DFT results

Ir2Ge3 in R-3c by r2SCAN meta-GGA → r²SCAN adsorption energy of H2O -0.50 eV